BaYSe2F [P4/mmm], electrons by HSE06+SOC -> maximum power factor divided by relaxation time at 300 K 3.6 ×10¹⁰ W/(m K² s), maximum power factor divided by relaxation time at 600 K 12 ×10¹⁰ W/(m K² s), maximum power factor divided by relaxation time at 900 K 25 ×10¹⁰ W/(m K² s)
Zr2N2S [P63/mmc], electrons by HSE06+SOC -> maximum power factor divided by relaxation time at 300 K 6.0 ×10¹⁰ W/(m K² s), maximum power factor divided by relaxation time at 600 K 16 ×10¹⁰ W/(m K² s), maximum power factor divided by relaxation time at 900 K 29 ×10¹⁰ W/(m K² s)
CaSn5Te6 [C2/m], n-type carriers by HSE06+SOC -> maximum power factor divided by relaxation time at 300 K 17 ×10¹⁰ W/(m K² s), maximum power factor divided by relaxation time at 600 K 45 ×10¹⁰ W/(m K² s), maximum power factor divided by relaxation time at 900 K 76 ×10¹⁰ W/(m K² s)
Cu2HgSSe3Sn [Cm], holes by r2SCAN+SOC (remark: The undoped crystal's own electrons and holes change the coefficient by 10 μV/K or more up to 10¹⁹ per cm³ at 300 K, up to 10²⁰ at 600 K and up to 10²⁰ at 900 K, and the second set's often at heavier doping and lower temperature too. Those values, of which some even have their sign reversed, hang on the gap, and on giving electrons and holes the same relaxation time. r2SCAN can close a real gap. HSE06 gives these bands a gap of 0.40 eV) -> maximum power factor divided by relaxation time at 300 K 13 ×10¹⁰ W/(m K² s), maximum power factor divided by relaxation time at 600 K 37 ×10¹⁰ W/(m K² s), maximum power factor divided by relaxation time at 900 K 60 ×10¹⁰ W/(m K² s)
Ba2CaSnSe4 [P2/m], electrons by HSE06+SOC -> maximum power factor per unit relaxation time (PF/τ) for Seebeck magnitudes ≥ 100 μV/K at 300 K 12 ×10¹⁰ W/(m K² s)
D024 Pt3Zr, holes by r2SCAN+SOC (remark: The undoped crystal's own electrons and holes change the coefficient by 10 μV/K or more up to 10²⁰ per cm³ at 300 K, up to 10²¹ at 600 K and up to 10²¹ at 900 K, and the second set's often at heavier doping and lower temperature too. Those values, of which some even have their sign reversed, hang on the overlap, and on giving electrons and holes the same relaxation time. HSE06 gives these bands no gap) -> maximum power factor divided by relaxation time at 300 K 1e-05 ×10¹⁰ W/(m K² s), maximum power factor divided by relaxation time at 600 K 1.1 ×10¹⁰ W/(m K² s), maximum power factor divided by relaxation time at 900 K 4.8 ×10¹⁰ W/(m K² s)
As2NiZr2 [P6_3/mmc], n-type carriers by r2SCAN+SOC (remark: The undoped crystal's own electrons and holes change the coefficient by 10 μV/K or more up to 10²¹ per cm³ at 300 K, up to 10²¹ at 600 K and up to 10²¹ at 900 K, and the second set's often at heavier doping and lower temperature too. Those values hang on the overlap, and on giving electrons and holes the same relaxation time. r2SCAN can close a real gap. HSE06 gives these bands no gap) -> maximum power factor divided by relaxation time at 600 K 21 ×10¹⁰ W/(m K² s), maximum power factor divided by relaxation time at 900 K 33 ×10¹⁰ W/(m K² s)
CaO3Ti [Cmcm], holes by r2SCAN+SOC -> maximum power factor divided by relaxation time at 300 K 12 ×10¹⁰ W/(m K² s), maximum power factor divided by relaxation time at 600 K 29 ×10¹⁰ W/(m K² s), maximum power factor divided by relaxation time at 900 K 46 ×10¹⁰ W/(m K² s)
BaAg2SiSe4 [I222], electrons by r2SCAN+SOC (remark: The undoped crystal's own electrons and holes change the coefficient by 10 μV/K or more up to 10¹⁸ per cm³ at 900 K, and the second set's often at heavier doping and lower temperature too. Those values hang on the gap, and on giving electrons and holes the same relaxation time. r2SCAN usually makes a gap too narrow. HSE06 gives these bands a gap of 1.23 eV) -> maximum power factor divided by relaxation time at 300 K 2.9 ×10¹⁰ W/(m K² s), maximum power factor divided by relaxation time at 600 K 10 ×10¹⁰ W/(m K² s), maximum power factor divided by relaxation time at 900 K 20 ×10¹⁰ W/(m K² s)
Y4Te3Se2S2 [C2/m], electrons by r2SCAN+SOC -> maximum power factor divided by relaxation time at 300 K 28 ×10¹⁰ W/(m K² s), maximum power factor divided by relaxation time at 600 K 51 ×10¹⁰ W/(m K² s), maximum power factor divided by relaxation time at 900 K 63 ×10¹⁰ W/(m K² s)
Ca2O6SnZr [R3], n-type carriers by r2SCAN+SOC -> maximum power factor divided by relaxation time at 300 K 11 ×10¹⁰ W/(m K² s), maximum power factor divided by relaxation time at 600 K 29 ×10¹⁰ W/(m K² s), maximum power factor divided by relaxation time at 900 K 44 ×10¹⁰ W/(m K² s)
GeSb2Se4 [R-3m], holes by r2SCAN+SOC (remark: The undoped crystal's own electrons and holes change the coefficient by 10 μV/K or more up to 10¹⁹ per cm³ at 600 K and up to 10¹⁹ at 900 K, and the second set's often at heavier doping and lower temperature too. Those values hang on the gap, and on giving electrons and holes the same relaxation time. r2SCAN usually makes a gap too narrow. HSE06 gives these bands a gap of 0.30 eV) -> maximum power factor divided by relaxation time at 300 K 18 ×10¹⁰ W/(m K² s), maximum power factor divided by relaxation time at 600 K 49 ×10¹⁰ W/(m K² s)
B2O6Zn3 [P-1], n-type carriers by r2SCAN+SOC -> maximum power factor divided by relaxation time at 300 K 2.8 ×10¹⁰ W/(m K² s), maximum power factor divided by relaxation time at 600 K 7.8 ×10¹⁰ W/(m K² s), maximum power factor divided by relaxation time at 900 K 14 ×10¹⁰ W/(m K² s)
Sb3O4F [P21/c], electrons by r2SCAN+SOC -> maximum power factor divided by relaxation time at 300 K 6.5 ×10¹⁰ W/(m K² s), maximum power factor divided by relaxation time at 600 K 15 ×10¹⁰ W/(m K² s), maximum power factor divided by relaxation time at 900 K 26 ×10¹⁰ W/(m K² s)
C4CaO12Zn3 [R32], holes by HSE06+SOC -> maximum power factor divided by relaxation time at 300 K 10 ×10¹⁰ W/(m K² s), maximum power factor divided by relaxation time at 600 K 21 ×10¹⁰ W/(m K² s), maximum power factor divided by relaxation time at 900 K 27 ×10¹⁰ W/(m K² s)
CuGaTe2 [P3m1], holes by r2SCAN+SOC (remark: The undoped crystal's own electrons and holes change the coefficient by 10 μV/K or more up to 10²⁰ per cm³ at 300 K, up to 10²¹ at 600 K and up to 10²¹ at 900 K, and the second set's often at heavier doping and lower temperature too. Those values, of which some even have their sign reversed, hang on the overlap, and on giving electrons and holes the same relaxation time. r2SCAN can close a real gap) -> maximum power factor divided by relaxation time at 300 K 2.7 ×10¹⁰ W/(m K² s), maximum power factor divided by relaxation time at 600 K 8.5 ×10¹⁰ W/(m K² s), maximum power factor divided by relaxation time at 900 K 8.9 ×10¹⁰ W/(m K² s)